compound & space group & method & electron effective mass for density of states calculations [m_e] & N$_c$ at 300 K [cm^-3] & splitting between the lowest and second-lowest conduction bands [eV] & m$_h$* [m_e] & valence-band density-of-states effective mass [m_e] & VB effective density of states at 300 K [cm^-3] \\
\hline
barium calcium magnesium arsenide BaCaMgAs$_2$ & Cmc2$_1$ & r2SCAN+rVV10 & 0.47 & 8.1e+18 & 1.25 & 0.45 & 0.58 & 1.1e+19 \\